Computed values

Task: estimate the SevenNet-l3i5 (machine-learned potential) result for La4CS2 (Cmmm, orthorhombic).
Answer: volume of the unit cell (14 atoms) 394.0 Å³

Task: estimate the TM result for Zr2NbAu (P4/mmm).
Answer: volume of the unit cell (4 atoms) 78.63 Å³ and volume per atom 19.66 Å³

Q: What does r²SCAN give for InSnP (F-43m, cubic)?
A: The volume of the unit cell is 327.6 Å³ and the number of formula units Z is 4.

Task: estimate the PBEsol result for CoNiGeSi (Pmc2_1, orthorhombic).
Answer: volume of the unit cell (Z = 2) 97.82 Å³

Task: estimate the PBEsol result for ordered In0.5Ga0.5N (P-4m2, tetragonal).
Answer: volume of the unit cell (4 atoms) 53.26 Å³

Q: What does r2SCAN+rVV10 give for HfPd4Te5Se5 (P3m1, trigonal)?
A: The volume of the unit cell (15 atoms) is 352.2 Å³ and the volume per atom is 23.48 Å³.

Q: What does rVV10 give for C15 ZrV2 (Fd-3m)?
A: The volume of the unit cell (Z = 8) is 403.0 Å³.

Q: What does AM05 give for rock-salt BaSe?
A: The volume of the unit cell (8 atoms) is 285.5 Å³.

Task: estimate the GFN1-xTB (tight binding) result for GaAl2As3 (I-4m2, tetragonal).
Answer: volume of the unit cell (Z = 2) 269.2 Å³

Q: What does PBE give for corundum (Al2O3)?
A: The volume of the unit cell (hexagonal axes, 30 atoms) is 262.8 Å³ and the volume per atom is 8.760 Å³.

Task: estimate the r2SCAN+rVV10 result for K6U2Mo4O21 (P-1, triclinic).
Answer: volume of the unit cell (33 atoms) 581.5 Å³

Task: estimate the r²SCAN result for Gd2Si2O7 (C2/m, monoclinic).
Answer: volume of the unit cell 296.2 Å³ and number of formula units Z 2

Task: estimate the N12 result for ScNi4Zn (F-43m, cubic).
Answer: volume of the unit cell (Z = 4) 296.6 Å³

Q: What does EAM (force field) give for TaAu5 (P4/mmm, tetragonal) (remark: doubtful: it relaxed to a cell whose proportions differ from the given one's by over 8%)?
A: The volume of the unit cell is 104.0 Å³, the number of formula units Z is 1 and the volume per atom is 17.33 Å³.

Q: What does r2SCAN+rVV10 give for Ti6SeO5 (P-62m, hexagonal)?
A: The volume of the unit cell is 129.6 Å³ and the number of formula units Z is 1.

Task: estimate the LDA result for chalcopyrite MgSiAs2 (I-42d).
Answer: volume of the unit cell (16 atoms) 366.5 Å³